Computed values

| formula | symmetry | case | lab value | functional | calculated band gap [eV] |
|---|---|---|---|---|---|
| B2 VRu | Pm-3m | +1.5% uniaxial strain along [111] | unstrained VRu (CsCl type, Pm-3m): band gap 0 eV (a metal, no gap) | HSE06 hybrid DFT | 0.00 |